Computed values

Nb3Si2Se4S2F6 (P3, no. 143), scheme: MBD-FI, parts: layers
functional: HSE06+MBD-FI
HSE06 exfoliation energy per unit area with many-body dispersion (MBD-FI): 7.8 meV/Å²